DFT results

GaPtZn (P4/nmm, no. 129); DFT (r2SCAN); Pt 5d projected DOS at the Fermi level (states/eV per Pt atom) 0.24; Zn 3d projected DOS at the Fermi level (states/eV per Zn atom) 0.012; Ga 4s projected DOS at the Fermi level (states/eV per Ga atom) 0.080; Ga 4p projected DOS at the Fermi level (states/eV per Ga atom) 0.41
pyrite-type copper disulfide; DFT (r2SCAN); absorptive part of the interband relative permittivity at 3 eV 5.7; absorptive part of the interband relative permittivity at 5 eV 3.6
delafossite CuFeO2 (R-3m); r2SCAN+U shifted to the HSE06 gap; long-wavelength refractive index 2.58; electronic part of the relative permittivity (εel) 6.67; index of refraction n for 589 nm light 3.52; Δn (long-wavelength limit) 0.110; Δn at 589 nm 0.871; energy at which direct absorption first reaches 1 per micrometre 1.89 eV
lead fluorobromide (PbBrF) (P4/nmm, no. 129); DD-r2SCANH with spin-orbit coupling; difference between the lowest direct and fundamental band gaps (E_dir − Eg) in DD-r2SCANH 0.00 eV
insizwaite (platinum dibismuthide); DFT (r2SCAN); magnetization M 0.0 Bohr magnetons per atom
I6InSrTl2 (R3, no. 146); hybrid DFT (HSE06); maximum absolute site-projected moment within In spheres 0.31 Bohr magnetons
cubic yttrium oxide, complex of a calcium substitutional on yttrium and a missing yttrium atom; hybrid DFT (HSE06) (remark: the host may rearrange around Ca_Y–v_Y(-1)); trap level Et − Ev (-/3-) 2.21 eV; trap depth Ec − Et (-/3-) 3.45 eV
AgO8ScSe2 (R-3, no. 148); hybrid DFT (HSE06); calculated direct gap Eg^dir 4.84 eV; bandgap calculated with spin–orbit coupling (SOC) 4.56 eV